formula	symmetry	functional	result
C2/c Nb2O5(100) on P3121 GaPO4(10-10)	-	r2SCAN+rVV10	work of separation W_sep 0.979 J/m²; minimum distance across the interface d_min 1.83 Å; interface dipole Δ -0.210 eV
Ti4Cu3	I4/mmm	EAM (force field)	V/N 15.2 Å3/atom